PBEsol gives hexagonal Ni<sub>3</sub>Sn (space group P6<sub>3</sub>/mmc) a conventional cell volume (8 atoms) of 99.38 Å³.

LDA predicts that cubic LiPtInGa (space group F-43m) has a conventional cell volume of 246.7 Å³ and a number of atoms in the cell of 16.

r2SCAN predicts that Hg4SeS3 (space group P-43m) has a conventional cell volume (8 atoms) of 215.0 Å³ and a volume per atom of 26.88 Å³.

PBEsol gives monoclinic KTl<sub>2</sub>TaO<sub>4</sub> (space group Cm) a conventional cell volume of 335.5 Å³ and a number of atoms in the cell of 16.

PBEsol predicts that zinc-blende InP has a conventional cell volume of 203.2 Å³ and a number of atoms in the cell of 8.

r2SCAN gives monoclinic PbThO<sub>3</sub> (space group P2<sub>1</sub>/m) a conventional cell volume of 354.4 Å³ and a number of atoms in the cell of 20.

WC predicts that RuMn (space group Pm-3m) has a conventional cell volume (Z = 1) of 25.94 Å³.

PBE+D3(BJ) predicts that trigonal NbSSe (space group P-3m1) has a conventional cell volume (6 atoms) of 119.5 Å³.

LDA gives monoclinic Y<sub>2</sub>ScInN<sub>4</sub> (space group C2/m) a conventional cell volume (16 atoms) of 204.2 Å³.

PBEsol predicts that CsRbK2Sr4Bi4 (space group I4mm) has a conventional cell volume of 1106 Å³ and a number of formula units Z of 2.

LDA predicts that orthorhombic ordered Mg<sub>0.5</sub>Cd<sub>0.5</sub>F<sub>2</sub> (space group Cmmm) has a conventional cell volume of 152.0 Å³ and a number of atoms in the cell of 12.

PBEsol predicts that orthorhombic W<sub>2</sub>TaN<sub>3</sub> (space group Immm) has a conventional cell volume (12 atoms) of 122.3 Å³.

LDA predicts that ScZrP2 (space group R-3m) has a conventional cell volume (hexagonal axes, Z = 3) of 211.3 Å³ and a volume per atom of 17.61 Å³.

WC predicts that Ba3Pb2SnS6 (space group C2) has a conventional cell volume of 690.5 Å³ and a number of atoms in the cell of 24.

GFN1-xTB (tight binding) gives monoclinic SiGe (space group Cm) a conventional cell volume of 556.1 Å³, a number of formula units Z of 12 and a volume per atom of 23.17 Å³.

HSE06 gives rhombohedral GaAl<sub>3</sub>P<sub>3</sub>Sb (space group R3m) a conventional cell volume (hexagonal axes) of 539.2 Å³ and a number of formula units Z of 3.